Calculated properties

Task: estimate the DFT-HSE06 result for Eu₂AlSbO₇ [Imma].
Answer: calculated band gap 2.47 eV

Q: What does AM05 give for the (101̄1) surface plane of Cu₃Al₂ [R3̄m] (7.0 Å thick film)?
A: The calculated band gap is 0.00 eV.
In the lab, bulk Cu3Al2 (δ) shows a band gap of 0 eV (metallic, no gap).